formula	symmetry	system	experiment	theory	remark	result
Ca2 Co1 N2 Ni1	P4_2/mnm	-	-	r2SCAN	-	Re εr at 633 nm wavelength 0.74; ε2 at 633 nm 12
Co5 Ir1 Mo2	Amm2	+2.25% [010]/[100] shear strain	-	r2SCAN	doubtful: two programs disagree under PBEsol	n at 589 nm 5.628; absorption index k at 589 nm 5.103; absorption index k at 193 nm 2.422
Sn0.857Pt0.143Se2	P-3m1	random alloy	-	r²SCAN+rVV10	-	atomic volume 25.8 Å3/atom
4H-germanium	-	+4.5% [11-20]/[1-100] shear strain	unstrained Ge (diamond, Fd-3m): refractive index = 4 (298 K)	r2SCAN	-	absorption index k at 589 nm 1.246; n at 193 nm 1.036; absorption index k at 193 nm 2.727
Al3 H6 K1 O14 S2	R-3m	-	-	HSEsol	-	c33 71.6 GPa; c44 44.2 GPa; c66 73.2 GPa
Co2IrNi3Ga2	P-4m2	-	-	SevenNet-l3i5 (machine-learned potential)	-	Hill-averaged shear modulus GH 57.95 GPa; E_Hill 157.5 GPa; c11 219.8 GPa; c12 161.6 GPa; c13 168.9 GPa; c33 234.0 GPa
Sn2Sb2Se5	Pnma	-	-	HSE06	-	theoretical energy gap 1.02 eV
O1 Ru1 Zr3	Cmcm	gold dissolved at low concentration	-	r2SCAN	it replaces Ru; with a chemical potential of -1.31 eV for the replaced atom	impurity solution energy relative to its pure element -1.23 eV
Mn1 Sb4 Se8	R-3m	under biaxial strain of +2.4% in the (0001) plane	-	MS0	-	net magnetization 0.31 μB per atom
tantalum nitride	P-6m2	along: 0 0 1	-	r2SCAN	-	ideal tensile strength along the c axis 105.0 GPa; elongation at peak tensile stress 21 %
film of Ti2AlN(0001) on BiTaO4(100)	-	-	-	r²SCAN+rVV10	-	minimum distance across the interface d_min 1.99 Å
Sr2BiIn3O8	R3m	-	-	r2SCAN	-	Frohlich constant for electrons 1.73; stabilisation energy of the electron polaron 107 meV; electron-polaron mass m_pol 0.88 m_e; Fröhlich polaron coupling constant for holes 3.11; hole polaron binding energy 199 meV; average LO phonon energy 61 meV
UBC	Cmcm	+1.6% biaxial strain in the (001) plane	-	PBEsol	-	theoretical energy gap 0.00 eV
Cs1 I5 Ni1 Rb1	Imm2	-	-	PBEsol+DMFT	-	maximum PM-phase persistent d-shell moment 1.187 μB; instantaneous d-shell moment (maximum over sites) 1.494 μB
Bi1 Rb1 Se3 Zn1	P2_1/m	-	-	r²SCAN+rVV10	-	mean Rb Bader volume 28.1 Å3; mean Bi Bader volume 23.5 Å3; mean Zn Bader volume 14.3 Å3; mean Se Bader volume 36.5 Å3
K0.5Ag0.5Nb0.75Sb0.25O3/KTa0.75Nb0.25O3 interface on a (001) KTaO3 substrate	-	-	-	a dielectric-dependent hybrid + SOC	-	VBM of K0.5Ag0.5Nb0.75Sb0.25O3 relative to KTa0.75Nb0.25O3 0.195 eV; theoretical band gap of K0.5Ag0.5Nb0.75Sb0.25O3 2.959 eV; theoretical band gap of KTa0.75Nb0.25O3 3.451 eV